Simulation summary

Rb3K2OsO6 in C2/m | r2SCAN meta-GGA | opposite-spin valence band edge below the VBM 1.44 eV | opposite-spin CBM relative to the overall CBM 0.21 eV
CrMoO4 in I4_1md | r2SCAN+U | opposite-spin valence band edge below the VBM 1.20 eV | opposite-spin CBM relative to the overall CBM 0.85 eV
Gd2PuO6 in Immm | r2SCAN+U | opposite-spin valence band edge below the VBM 0.74 eV | opposite-spin CBM relative to the overall CBM 1.40 eV
C14H13CoNO7 in P-1 | r2SCAN+rVV10 | opposite-spin valence band edge below the VBM 0.84 eV | opposite-spin CBM relative to the overall CBM 0.03 eV
Ba4NiTa10O30 in C2 | r2SCAN+U | opposite-spin valence band edge below the VBM 0.14 eV | opposite-spin CBM relative to the overall CBM 0.01 eV
YNi3Co4O12 in Im-3 | r2SCAN+U | opposite-spin valence band edge below the VBM 0.01 eV | opposite-spin CBM relative to the overall CBM 0.02 eV
GaAl2CrS6 in C2/c | r2SCAN meta-GGA | opposite-spin valence band edge below the VBM 0.01 eV | opposite-spin CBM relative to the overall CBM 0.03 eV
Na2NiCoF6 in P2_1/c | r2SCAN+U | opposite-spin valence band edge below the VBM 0.81 eV | opposite-spin CBM relative to the overall CBM 0.27 eV
LiNi(SO4)2 in P1 | r2SCAN+U | opposite-spin valence band edge below the VBM 0.15 eV | opposite-spin CBM relative to the overall CBM 0.03 eV
Ce2O2IBr in P4mm | r2SCAN+U | opposite-spin valence band edge below the VBM 1.91 eV | opposite-spin CBM relative to the overall CBM 0.56 eV
CrSbTe in P213 | r2SCAN meta-GGA | opposite-spin valence band edge below the VBM 0.03 eV | opposite-spin CBM relative to the overall CBM 0.61 eV
EuAl2Te4 in P4/nbm | r2SCAN+rVV10 | opposite-spin valence band edge below the VBM 1.39 eV | opposite-spin CBM relative to the overall CBM 0.13 eV